Calculated properties

Within DFT-PBEsol, CsTlNiSe2 (space group Imm2) is found to have a highest zone-centre vibration of the computed cell of 283.9 cm⁻¹.

NaLi$_{5}$O$_{6}$ (space group R32, #155) was studied in MACE-MPA-0+D3(BJ) (machine-learned potential), where its highest zone-centre vibration of the computed cell equals 741.5 cm⁻¹.

Within DFT-HSE06, Mg$_{3}$NiO$_{4}$ (space group Pm$\bar{3}$m, #221) (+3% [110] uniaxial strain, lateral dimensions fixed) is found to have a highest zone-centre vibration of the computed cell of 570.2 cm⁻¹, a largest spin moment on one atom of 1.692 μB, an energy relative to the unstrained cell of 8.643 meV/atom and a uniaxial stress, positive in tension of 9.723 GPa.

Within DFT-PBEsol, cubic ZrO2 (space group Fm-3m) is found to have a highest zone-centre vibration of the computed cell of 677.5 cm⁻¹.

Ti$_{3}$Ag$_{5}$ (space group Amm2, #38) was studied in SevenNet-l3i5 (machine-learned potential), where its highest zone-centre vibration of the computed cell equals 198.8 cm⁻¹ and its energy of mixing from Ti and Ag in the P63/mmc structure equals 69.48 meV/atom.

ordered ScOI$_{0.25}$Br$_{0.75}$ (space group Cm, #8) was studied in rVV10, where its highest zone-centre vibration of the computed cell equals 579.6 cm⁻¹.

Within DFT-HSE06, cubic CdO2 (space group Pa-3) is found to have a highest zone-centre vibration of the computed cell of 949.5 cm⁻¹.

Within PET-OMat-S (machine-learned potential), CdSnSTe (space group Cm) is found to have a highest zone-centre vibration of the computed cell of 244.6 cm⁻¹.

NbVAl (space group Imma, #74) was studied in SevenNet-0 (machine-learned potential) (remark: doubtful: it relaxed to a cell whose proportions differ from the given one's by over 8%), where its highest zone-centre vibration of the computed cell equals 394.0 cm⁻¹.

AlGa$_{2}$P$_{2}$Sb (space group Cm, #8) was studied in DFT-r2SCAN, where its highest zone-centre vibration of the computed cell equals 428.5 cm⁻¹.

Within DFT-r2SCAN, Cd$_{2}$HgS$_{2}$Se (space group Cm, #8) is found to have a highest zone-centre vibration of the computed cell of 281.6 cm⁻¹.

BaCdGa3 (space group F222) was studied in PET-OMAD-S (machine-learned potential), where its highest zone-centre vibration of the computed cell equals 195.3 cm⁻¹.

Within DFT-r2SCAN, CaInAlCl$_{6}$ (space group P312, #149) is found to have a highest zone-centre vibration of the computed cell of 336.0 cm⁻¹.

Within DFT-r2SCAN, NiO (nickel(II) oxide) (space group R$\bar{3}$m, #166) (uniaxial [1$\bar{1}$00] strain of -1%) is found to have a highest zone-centre vibration of the computed cell of 522.0 cm⁻¹, a largest spin moment on one atom of 1.590 μB, an energy relative to the unstrained cell of 0.668 meV/atom and a uniaxial stress, positive in tension of -2.392 GPa. When unstrained NiO (rhombohedral, R-3m) is measured, the ordered moment is 2 μB (for Ni, neutron diffraction).

GeO (germanium monoxide) (space group P2$_{1}$/m, #11) was studied in r²SCAN+rVV10, where its highest zone-centre vibration of the computed cell equals 510.7 cm⁻¹.

Hf$_{4}$NbMo (space group Cmmm, #65) was studied in SevenNet-0 (machine-learned potential) (remark: doubtful: it relaxed to a cell whose proportions differ from the given one's by over 8%), where its highest zone-centre vibration of the computed cell equals 176.8 cm⁻¹ and its energy of mixing from Hf5Mo and Nb5Mo in the Cmmm structure equals 38.52 meV/atom.